First-principles data

We ran r²SCAN+rVV10 on Sm2Se2S (Pnma) and found that its cell volume V (20 atoms) is 488.6 Å³ and its volume per atom is 24.43 Å³. When W2S3Se (Pm) is calculated with vdW-DF2, the cell volume V is 124.8 Å³, the number of formula units Z is 1 and the volume per atom is 20.80 Å³.